crystal, space group, case, method, remark, result
ZnGa2Te2Se2, C2, -, PBEsol+U+D3(BJ)-ATM, doubtful, mean electronic relative permittivity 9.854; long-wavelength refractive index (mean over directions) 3.139
Ag₃TaS₄, "Pmn2₁, No. 31", -, r²SCAN, -, "rms displacement at 298 K (S, a) 0.169 Å; rms displacement at 298 K (S, b) 0.167 Å; rms displacement at 298 K (S, c) 0.157 Å"
In₄GaAs₄Sb, "Imm2, No. 44", "neutral Ga-on-In antisite (site 1 of 4), 30-atom cell", HSE06, -, calculated gap between filled and empty levels 0.170 eV
RbLuGeSe₃, "P2₁/m, No. 11", -, r2SCAN+rVV10, -, energy above hull 5 meV/atom; cohesive energy 4.32 eV/atom; density 5.35 g/cm³
Au₃Sn₄, "C2/m, No. 12", -, r²SCAN, -, states at the Fermi level 0.34 per eV per atom
BaTiN₂, "P4/nmm, No. 129", -, r2SCAN+rVV10, -, energy of formation -1.60 eV per atom
Hf6CuIn2, P-62m, -, r²SCAN, -, unscreened plasma energy of free electrons 3.84 eV; least unscreened plasma energy over polarisations 1.69 eV; lowest plasmon 14.69 eV; sunlight absorbed by an opaque piece 45 %; daylight through a 10 nm film 24 %; width of hyperbolic range 0.00 eV
TaWNb, "Amm2, No. 38", -, GGA-PBEsol, -, resistivity at 300 K 10.0 μΩ cm
Pr₄CuO₇, "C2/m, No. 12", -, r2SCAN shifted to the HSE06 gap, 4f levels left out, onset of direct absorption at 1 per μm 3.40 eV; calculated onset above band gap 0.08 eV; onset of direct absorption at 10 per μm 3.40 eV; direct absorption at 589 nm 0.00 per μm; efficiency of an ideal solar cell 0.5 μm thick by direct absorption 1.7 %
MgPd₂In₄, "R3̄m, No. 166", -, r²SCAN, -, states at the Fermi level 0.40 per eV per atom
ThH₂Se, "Pmmn, No. 59", -, r²SCAN, -, quadrupole coupling size (H) 0.036 MHz; highest NQR line (H) 0.028 MHz; field gradient Vzz (Se) 4.01 ×10²¹ V/m²; field gradient's asymmetry (Se) 0.04
ScInSe2, R-3m, -, r2SCAN+rVV10, -, density 5.26 g/cm³; energy above competing phases 35 meV/atom; cohesive energy 4.42 eV/atom